tetragonal Na$_2$BeGeO$_4$ in I$\bar{4}$ by DFT-PBEsol -> m$_e$* 0.42 m_e
monoclinic In$_2$MgSe$_2$S$_2$ in C2 by mTASK -> m$_e$* 0.27 m_e
BaSb2F8 in C2/m by r2SCAN+rVV10 -> m$_e$* 0.99 m_e
triclinic C$_8$H$_{20}$BiCuI$_5$N in P$\bar{1}$ by r2SCAN+rVV10 -> m$_e$* 2.60 m_e
tetragonal ZnInAgGeTe$_4$ in I$\bar{4}$ by DFT-r2SCAN -> m$_e$* 0.29 m_e
21R-Mn$_5$Ca$_2$Ba$_7$O$_{20}$ by r2SCAN+U -> m$_e$* 4.20 m_e
orthorhombic SnZnO$_3$ in Pnma by DFT-r2SCAN -> m$_e$* 0.22 m_e
tetragonal Zn$_2$CdMgTe$_4$ in I$\bar{4}$2m by r2SCAN+D3(BJ) -> m$_e$* 0.13 m_e